Computed values

formula	symmetry	case	method	result
As2BeO6	C2	-	r²SCAN	mean atomic volume 12.1 Å³/atom
Al4SiTe4	I-4	-	PBE	electron effective mass in the lightest direction 0.37 m_0; electron effective mass in the heaviest direction 0.72 m_0; conduction-band density of states effective mass 0.80 m_0; CB to CB+1 separation ΔE at the CBM k-point 0.51 eV; smallest splitting between the lowest and next conduction bands near the conduction band minimum 0.14 eV; m_h* along the lightest direction 0.59 m_0
AgBrTe2	P2_1/c	-	r2SCAN+rVV10	mean atomic volume 30.9 Å³/atom
ordered In0.5Al0.5P0.5As0.5	Pm	uniaxially strained by +1.5% along [010]	HSE06@PBE	theoretical min. direct gap 1.711 eV